Simulation summary

At the DFT (r2SCAN) level, orthorhombic LaNaO7Sb2 (Imma) shows a formation energy per atom of -2.19 eV atom⁻¹.
According to DFT (r2SCAN), rhombohedral double perovskite Ba2BiO6Sb has a principal component of the electric field gradient at the barium site of 3.38 ×10²¹ V/m², a η of the EFG at Ba of 0.00, a magnitude of e²qQ/h at the Ba site of 19.3 MHz, a highest-frequency Ba NQR line of 9.65 MHz, a principal component of the electric field gradient at the bismuth site of 0.35 ×10²¹ V/m² and a η of the EFG at Bi of 0.00.
At the DFT (r2SCAN) level, cubic AgPdZnZr (F-43m) shows a C11 of 152 GPa, a C12 of 128 GPa and a C44 of 24.6 GPa.
At the AMSET without the carriers' screening of phonons (r2SCAN's bands fitted to HSE06's, with spin-orbit coupling) level, monoclinic BiSbTe3 (P2/m) shows a Seebeck coefficient calculated with AMSET at 900 K and an electron concentration of 10¹⁹ cm⁻³ of -63 μV K⁻¹, a polar optical phonon scattering rate of electrons in the pure crystal at 900 K of 81.8 per ps, a Fröhlich scattering fraction for electrons in the impurity-free crystal at 900 K of 84 % and an n-type electrical conductivity from AMSET at a carrier density of 10¹⁹ cm⁻³ and T = 900 K of 499 S/cm.